First-principles data

[PBEsol+DMFT] LuTi2Ir2 (No. 139): electronic specific heat coefficient C_el/T = 12.705 mJ/(mol K²)